Computed values

At the r2SCAN+rVV10 level, a-Ti0.57Zr0.23Pb0.2O1.8 (remark: a learned potential made the glass) shows an electronic contribution to the dielectric constant of 5.17 and a static dielectric constant of 27.2.